## Hf(CN2)2 (C2/c, monoclinic)
r²SCAN results
ΔH_f: -0.61 eV atom⁻¹

## AgCuS (P21/m, monoclinic)
r²SCAN results
ΔH_f: -0.10 eV atom⁻¹